DFT results

Compound & Symmetry & Method & Remark & Energy of mixing from PbCdBr2I2 and SnCdBr2I2 in the C2/m structure [meV/atom] \\
\hline
SnPbCd2Br4I4 & P-1 & LC-ωPBE & doubtful: it includes the strain energy of another functional's geometry & 0.149 \\